At the LDA level, orthorhombic TaRuAlCo (space group Pmmm) shows a cell volume V of 53.44 Å³ and a number of formula units Z of 1. According to r2SCAN, LaNiCu11 (space group C2/m) has a unit cell volume of 344.0 Å³ and a number of atoms in the cell of 26. According to r2SCAN, BaCd2P2 (space group P-3m1) has a cell volume V of 128.8 Å³ and a number of atoms in the cell of 5. At the PET-MAD-S 1.6 (machine-learned potential) level, Mg2CdCuS4 (space group R3m) shows a conventional cell volume (hexagonal axes) of 421.8 Å³ and a number of formula units Z of 3. At the MACE-MPA-0 (machine-learned potential) level, monoclinic In4NP2As (space group Cm) shows a volume of the conventional unit cell (Z = 2) of 383.1 Å³. At the r2SCAN+rVV10 level, LiIn9SnSe4S12 (space group Pmm2) shows a unit cell volume of 647.7 Å³ and a number of formula units Z of 1. According to mBEEF, Cd2Hg3Se2TeS2 (space group Pm) has a conventional cell volume (20 atoms) of 583.6 Å³. At the r2SCAN level, L21 YbPd2Sn shows a unit cell volume (16 atoms) of 302.9 Å³. At the PBEsol level, monoclinic SnZnSe2 (space group Cm) shows a unit cell volume of 431.8 Å³, a number of atoms in the cell of 16 and a volume per atom of 26.99 Å³. At the PBEsol+SOC level, tetragonal ZrO2 (space group P4_2/nmc) shows a unit-cell volume of 66.60 Å³ and a number of formula units Z of 2. According to r2SCAN, alpha-La2S3 has a unit cell volume of 505.5 Å³ and a number of formula units Z of 4. At the r2SCAN level, tetragonal Hf4Ni4GaGe2Sb (space group I-42m) shows a volume of the conventional unit cell of 409.0 Å³, a number of atoms in the cell of 24 and a volume per atom of 17.04 Å³. At the PBE level, NiAs-type RhTe shows a conventional cell volume of 84.58 Å³ and a number of atoms in the cell of 4. At the LDA level, trigonal HgZn2S2Se (space group P3m1) shows a unit cell volume (Z = 1) of 127.9 Å³. At the RPBE level, monoclinic Li2ZnGe2O6 (space group P2) shows a volume of the unit cell of 168.1 Å³ and a number of formula units Z of 1. According to PBE, cubic Hf3Ge (space group Pm-3n) has a unit cell volume (Z = 2) of 161.2 Å³. At the PBE level, MnN (space group Fm-3m) (remark: not the ground state) shows a volume of the conventional unit cell (8 atoms) of 69.70 Å³ and a volume per atom of 8.712 Å³. According to PBEsol, monoclinic Pb3GeSn8S8Te2Se2 (space group Cm) has a unit cell volume (Z = 2) of 1268 Å³. According to r2SCAN, rock salt NaBr has a volume of the unit cell of 210.9 Å³ and a number of atoms in the cell of 8. According to r2SCAN, orthorhombic Bi2MoO6 (space group Pbca) has a cell volume (Z = 4) of 478.4 Å³. According to r2SCAN, trigonal SrSi2 (space group P-3m1) has a cell volume of 70.32 Å³ and a number of formula units Z of 1. According to PET-OMat-S (machine-learned potential), orthorhombic CoNiRu (space group Imm2) has a conventional cell volume (6 atoms) of 69.68 Å³. According to PBE0, triclinic ordered Cd0.25Hg0.25Zn0.5Se0.75Te0.25 (space group P1) has a cell volume V (8 atoms) of 218.6 Å³. At the r2SCAN level, tetragonal Bi2O2Se (space group I4/mmm) shows a unit-cell volume of 186.6 Å³ and a number of atoms in the cell of 10. At the r2SCAN level, Ir2CoGa (space group Fm-3m) shows a cell volume of 213.3 Å³ and a number of formula units Z of 4. At the r2SCAN+rVV10 level, monoclinic Rb2Cd3Br8 (space group C2/m) shows a unit cell volume of 901.7 Å³, a number of atoms in the cell of 26 and a volume per atom of 34.68 Å³. According to r2SCANh, orthorhombic TiO2 (space group Cmce) has a cell volume V of 982.1 Å³, a number of formula units Z of 24 and a volume per atom of 13.64 Å³. At the r2SCAN level, tetragonal Sr4As2O (space group I4/mmm) shows a unit cell volume (14 atoms) of 384.3 Å³. According to MACE-MPA-0 (machine-learned potential), PbGe3 (space group Cm) has a conventional cell volume (24 atoms) of 659.3 Å³. At the PET-OMat-S (machine-learned potential) level, orthorhombic ordered Si0.5Ge0.5 (space group Amm2) shows a cell volume (16 atoms) of 351.3 Å³ and a volume per atom of 21.96 Å³. According to PET-OMat-S (machine-learned potential), hexagonal Ta2P (space group P-62m) has a volume of the unit cell (Z = 3) of 142.1 Å³. According to PET-OMAD-S (machine-learned potential), Pb3S2BrCl (space group Cm) has a cell volume (Z = 2) of 438.8 Å³.